First-principles data

DFT-r2SCAN gives Rb₂Na₃ReO₆ [#12] a calculated direct band gap of 2.58 eV and a calculated energy gap including spin-orbit interaction of 2.52 eV.
DFT-PBEsol gives Sr₂ZrTiO₆ [#12] (+1.6% biaxial strain in the (001) plane) an E_strain of 5.945 meV/atom and an average in-plane stress (tensile positive) of 4.616 GPa.
r2SCAN+rVV10 shifted to the HSE06 gap predicts that C₈H₅F₃N₂O [#2] has a calculated E_onset − E_g of 0.07 eV, a direct absorption onset at α = 10 μm⁻¹ of 3.48 eV, an optical absorption coefficient for vertical transitions at a wavelength of 589 nm of 0.00 per μm and a limiting efficiency of a 0.5-micrometre-thick solar cell based on the direct absorption spectrum of 1.5 %.
DFT-HSE06 gives La₄Ag₃Zn [#123] a volume of 28.0 Å3/atom.
r2SCAN with spin–orbit coupling predicts that p-type carriers in BaGeOF₄ [#57] has a Seebeck coefficient α for a doping density of 1e+18/cm³ at 900 K of 767 uV/K, a Seebeck coefficient α for a doping density of 1e+19/cm³ at 900 K of 568 uV/K, a Seebeck coefficient α for a doping density of 1e+20/cm³ at 900 K of 369 uV/K and a Seebeck coefficient α for a doping density of 1e+21/cm³ at 900 K of 164 uV/K.
DFT-HSE06 predicts that Na₂MnThSe₄ [#10] has a calculated direct band gap of 1.99 eV and a calculated energy gap including spin-orbit interaction of 1.99 eV.
r2SCAN+U predicts that MgMn₃TiO₈ [#8] has a distance to the convex hull of 92 meV/atom and a ρ of 4.12 g/cc.
r2SCAN+rVV10 gives amorphous B–C–N (30 at.% B, 65 at.% C and 5 at.% N, density 2.849 g/cm³) (remark: a learned potential made the glass) a Young's modulus E of 493 GPa, an average atomic coordination of 3.77, a bond length averaged over all bonds of 1.559 Å, an E_form of 0.374 eV per atom and a hydrostatic stress (compression positive) of 9.4 GPa.
r2SCAN with HSE06's shift gives amorphous Ge–Sb–Te (37 at.% Ge, 14 at.% Sb and 49 at.% Te) (remark: a learned potential made the glass) a real part of the refractive index at 1550 nm of 4.988.
r2SCAN+rVV10 predicts that NaErS₂(0001)/TlErS₂(0001) has a work of separation per unit area of 0.875 J/m², a smallest cross-interface atomic separation of 3.02 Å and a dipole-induced potential shift at the interface of -1.56 eV.
DFT-r2SCAN predicts that Ti3Nb2Pd [P4/mmm] has a number of electrons in occupied 3d states per Ti atom of 2.8, a Ti 3d-band center vs. E_F (occupied states) of -1.43 eV, a number of electrons in occupied 4d states per Nb atom of 4.5, a Nb 4d-band center vs. E_F (occupied states) of -1.62 eV, a number of electrons in occupied 4d states per Pd atom of 9.2 and a Pd 4d-band center vs. E_F (occupied states) of -3.91 eV.
DFT-r2SCAN predicts that Ta₂Nb₃Au [#123] has a tantalum electric field gradient (V_zz) of 9.31 ×10²¹ V/m², an EFG asymmetry (Ta) of 0.00, an absolute value of the nuclear quadrupole coupling constant of tantalum of 713 MHz and a highest-frequency Ta NQR line of 153 MHz.
DFT-r2SCAN predicts that Sc2Rh5SnGe2 [P4/mbm] has a number of electrons in occupied 3d states per Sc atom of 1.7, a Sc 3d-band center vs. E_F (occupied states) of -2.76 eV, a number of electrons in occupied 4d states per Rh atom of 8.4, a Rh 4d-band center vs. E_F (occupied states) of -3.02 eV, a number of electrons in occupied 5s states per Sn atom of 1.3 and a Sn 5s-band center vs. E_F (occupied states) of -8.50 eV.
PBEsol+DMFT gives ZrFe₅ [#216] a largest lasting magnetic moment of any d shell in the paramagnetic regime of 2.557 Bohr magnetons and a maximum instantaneous local moment of a d shell of 2.787 Bohr magnetons.
DFT-r2SCAN predicts that glaserite-type thallous molybdate [#164] has an ε_elec from r2SCAN of 4.20.
DFT-r2SCAN predicts that ScRhPtAu [#47] has a number of electrons in occupied 5d states per Au atom of 9.6 and an Au 5d-band center vs. E_F (occupied states) of -4.90 eV.
In experiments on GaN (P63mc), the thermal conductivity is 2 W/(cm K) (single crystal, 1e+18 carriers per cm³, in the basal plane, 298 K, n-type, laser flash) and the thermal conductivity is 2 W/(cm K) (single crystal, 1e+18 carriers per cm³, along c, 298 K, n-type, laser flash). In experiments on GaN (P63mc) at ambient pressure, the thermal conductivity is 2 W/(cm K) (approximate). DFT-PBEsol gives gallium mononitride [#136] (at 12 GPa) a minimum optical phonon frequency ω_min at the Γ point (imaginary modes negative) of 51.26 1/cm, a directionally averaged lattice thermal conductivity κ_L at 300 K of 140.9 W m⁻¹ K⁻¹, a κ_L (⊥ c, 300 K) of 126.5 W m⁻¹ K⁻¹, a c-axis κ_lat at 300 K of 169.7 W m⁻¹ K⁻¹ and a lattice thermal conductivity (κ_xx + κ_yy + κ_zz)/3 at 300 K with one isotope per element of 153.7 W m⁻¹ K⁻¹.
r2SCAN+rVV10 gives Ba8Pt3P [R-3m] a formation energy from the elements of -0.72 eV per atom.
r2SCAN+rVV10 predicts that Th₃Sn₂N₂ [#12] has an elastic shear modulus of 46 GPa and an elastic modulus of 117 GPa.
DFT-r2SCAN gives vanadium monoboride [#141] a B_0 of 289 GPa.
DFT-PBEsol predicts that dizirconium carbide [#166] has an electronic density of states near the Fermi level (within about 0.2 eV) of 0.500 states/eV per atom, an avg. Fermi velocity v_F of 4.001 10⁵ m/s, a Voigt–Reuss–Hill shear modulus of 71.39 GPa, a Young's modulus (Voigt–Reuss–Hill average) of 180.2 GPa, a C11 of 279.6 GPa and a C12 of 64.61 GPa.
r2SCAN with HSE06 band edges predicts that a Cl substitutional on O (Cl_O) in calcium metavanadate [#12] (site 4i at 0.09 0 0.73, in the growth that favours it most) has an E_form at the VBM (q = +1) of -1.74 eV and an E_form at the VBM (q = 0) of 0.86 eV.
r2SCAN+rVV10 gives CuAlSe₂(103)/AgAlS₂(103), coincidence cell 2 a work of separation per unit interface area of 1.73 J/m², a min. cross-interface atomic distance of 2.27 Å and a dipole-induced energy shift at the interface of -0.41 eV.
DFT-r2SCAN predicts that V2FePtN [P4/mmm] (remark: metallic, and in good metals electrons carry most of the heat) has a ratio of bulk to shear moduli (K/G) of 1.64, a longitudinal elastic wave velocity (v_l) of 6.09 km/s, a shear sound velocity of 3.53 km/s, a mean acoustic wave velocity of 3.92 km/s, a Debye temperature of 511 K and a lower limit of lattice thermal conductivity of 1.4 W m⁻¹ K⁻¹.